Crystal & Symmetry & Functional & Result \\
\hline
Pb$_2$SnSe$_2$Te & #44 & PET-MAD-S 1.6 (machine-learned potential) & conventional cell volume 369.9 Å³; number of atoms in the cell 12 \\
ScInTe$_3$ & #62 & r2SCAN+rVV10 & cell volume (Z = 4) 660.6 Å³ \\
ScCu2Al & Fm-3m & r²SCAN & unit-cell volume (16 atoms) 233.6 Å³ \\
PbBi$_2$HfO$_6$ & #146 & PBEsol & volume of the conventional unit cell (hexagonal axes) 464.9 Å³; number of atoms in the cell 30 \\